DFT results

According to r²SCAN, YMnSi (space group #129) has a net magnetic moment of 0.00 μB/formula unit.
According to r²SCAN, Dy₂UC₃ (space group #12) (remark: 4f moments left out) has a magnetic moment of 0.00 μB per formula unit.
According to LDA, MnCd2Al (space group Fm-3m) (remark: another spin order may be lower) has a magnetic moment per formula unit of 3.46 μB.
According to HSE06, Li₃Lu(BO₃)₂ (space group #147) has a net moment per formula unit of 0.00 μB.